First-principles data

Cs2ZnGe3S8 (space group P21/c) / r2SCANh (remark: it relaxed far from the starting structure) / unit cell volume (56 atoms) 1611 Å³
tetragonal La2MnAgN (space group P4/mmm, #123) / r2SCAN / volume of the unit cell (5 atoms) 108.0 Å³ / volume per atom 21.59 Å³
tetragonal Ca5Al2Sb (space group I4/mcm, #140) / r2SCAN / unit cell volume 978.9 Å³ / number of atoms in the cell 32
rhombohedral Bi (space group R-3m, #166) / PBE+D3 / volume of the conventional unit cell (hexagonal axes) 207.4 Å³ / number of atoms in the cell 6
orthorhombic HfWTi2O8 (space group Cmmm, #65) / r2SCAN / unit cell volume (Z = 2) 268.8 Å³ / volume per atom 11.20 Å³
trigonal PbGe7 (space group P3m1, #156) / LDA / unit cell volume 197.1 Å³ / number of atoms in the cell 8
monoclinic Cs3NiO2(O2)2 (space group C2, #5) / r2SCAN+U / cell volume (Z = 4) 994.0 Å³
Ni2SnO4 (space group Fd-3m) / r2SCAN / cell volume 619.9 Å³ / number of atoms in the cell 56
monoclinic LaAl(BO3)2 (space group C2/c, #15) / r2SCAN+rVV10 / unit cell volume 465.2 Å³ / number of atoms in the cell 40 / volume per atom 11.63 Å³
monoclinic V2MoO8 (space group Cm, #8) / r2SCAN / cell volume V 291.9 Å³ / number of formula units Z 2 / volume per atom 13.27 Å³
Sc3Ge2 (space group P63mc) / r2SCAN / unit-cell volume (Z = 10) 1002 Å³
monoclinic Mg2Ge2P3Sb (space group C2, #5) / PBEsol / unit cell volume 381.9 Å³ / number of formula units Z 2 / volume per atom 23.87 Å³
Al4B4N5As3 (space group P3m1) / PBE / unit cell volume 187.7 Å³ / number of atoms in the cell 16 / volume per atom 11.73 Å³
B1 InN / LAK / cell volume V 104.3 Å³ / number of atoms in the cell 8
orthorhombic RuGa2 (space group Fddd, #70) / r2SCAN / cell volume V (24 atoms) 336.0 Å³
orthorhombic TaVMo2 (space group Cmmm, #65) / r2SCAN / cell volume V 124.4 Å³ / number of formula units Z 2
tetragonal URh2Ge2 (space group I4/mmm, #139) / r2SCAN / unit cell volume 176.7 Å³ / number of formula units Z 2
cubic KTlMg2F6 (space group Fm-3m, #225) / HSE06 / unit cell volume (Z = 4) 535.6 Å³
CrB-type NbB / r2SCAN / cell volume V (Z = 4) 91.36 Å³ / volume per atom 11.42 Å³
tetragonal AgCu2GaS4 (space group I-42m, #121) / r2SCAN / unit-cell volume (Z = 2) 307.8 Å³
YZnGa2Al4 (space group P4/mmm) / r2SCAN / unit-cell volume (Z = 1) 148.0 Å³
K2SnBr6 (space group P4/mnc) / PET-MAD-S 1.6 (machine-learned potential) / cell volume V (Z = 2) 593.7 Å³ / volume per atom 32.98 Å³
cubic TaPtAl (space group F-43m, #216) / EAM (force field) / volume of the conventional unit cell (Z = 4) 227.4 Å³
orthorhombic Al3B4P5As2 (space group Imm2, #44) / r2SCAN / unit cell volume (Z = 2) 440.6 Å³